First-principles data

PBEsol run on BiCdInTe (space group R3m, no. 160) finished: lowest zone-center optical phonon frequency (negative if imaginary) = 24.32 cm-1
rVV10 run on Ge4SF6 (space group R3) finished: lowest zone-center optical phonon frequency (negative if imaginary) = 64.16 cm-1